compound	symmetry	case	theory	remark	result
monoclinic zirconium(IV) oxide	-	C_O–C_O center	r2SCAN meta-GGA	C_O–C_O(+6) may not be converged; a level of C_O–C_O may be missing	complex binding energy (C_O[3+] + C_O[3+] → (C_O-C_O)[6+], positive means attraction) 1.86 eV
Sc2MgRh3	P4/mmm	-	r2SCAN meta-GGA	-	electronic density of states at the Fermi level N(EF) 0.31 per eV per atom
monoclinic ScFe2Ba3O8	#13	-	r2SCAN+U	-	logarithmic derivative of the magnetic moment with respect to volume 0.09; bulk modulus under hydrostatic loading 87.8 GPa
hexagonal Ti3MnO8	#186	-	r2SCAN+U	-	hole effective mass in the ab plane 6.7 mₑ; effective mass of holes in the c direction 3.5 mₑ
cubic Rh2HfSc	#225	-	r2SCAN meta-GGA	elastically unstable	density 10.5 g/cm³
niobium gallium carbide MAX phase	-	under biaxial strain of +2.4% in the (10-10) plane	HSE06 hybrid DFT	-	electronic density of states near the Fermi level (within about 0.2 eV) 0.348 states/eV per atom; E_strain 19.66 meV per atom; average of the two in-plane principal stresses (tension taken as positive) 8.687 GPa
tetragonal Zn2Au4Ag	#139	-	r2SCAN meta-GGA	-	real part of the relative permittivity at 633 nm -19; ε2 at 633 nm 11
tetragonal NpBaKS4	#107	-	r2SCAN+rVV10	-	CBM effective mass 5.30 mₑ
TiNb2Pb	P42/mmc	-	r2SCAN meta-GGA	-	magnetization M 0.33 μ_B/atom
Ca5Bi	Cmmm	-	r2SCAN meta-GGA	-	minimum calcium–bismuth bond distance d_min 3.51 Å; minimum Ca–Ca interatomic distance 3.62 Å
CoN	F-43m	-	r2SCAN meta-GGA	-	vF (rms) 4.35 10⁵ m/s; plasma frequency along the a axis 4.88 eV; ħω_p,b 4.88 eV; unscreened plasma frequency along c 4.88 eV
La2Cu4Ge3Si	P-4m2	-	r2SCAN meta-GGA	-	average interband dielectric loss factor ε″ over the 800–2500 nm band 29
Cu2Ge3O8	C2/m	-	PBEsol+U	not the ground state; doubtful	hole eff. mass (directional harmonic avg.) 1.627 mₑ
monoclinic Ru2Y2CP2	#12	-	r2SCAN meta-GGA	-	ρλ figure of merit along the worst transport axis 24.2 ×10⁻¹⁶ Ω m²
tetragonal Zn2Pd3Ti	#123	-	r2SCAN meta-GGA	-	imaginary dielectric function ε2 (interband only) at 3 eV 16; imaginary dielectric function ε2 (interband only) at 5 eV 7.5
Pr2Zr2O7	Fd-3m	-	r2SCAN meta-GGA	-	DOS effective mass md* of the conduction band 0.83 mₑ; NC (300 K) 1.9e+19 cm^-3; spacing of the two lowest CBs 0.77 eV; hole effective mass 1.7 mₑ; density of states effective mass of holes 6.5 mₑ; 300 K effective density of valence-band states NV 4.1e+20 cm^-3